Calculated properties

orthorhombic CaCu2LaO4 in Pmma by DFT-HSE06 => formation energy -2.01 eV/atom
trigonal ordered Hf0.5Zr1.5N in P-3m1 by DFT-r2SCAN => formation energy -1.35 eV/atom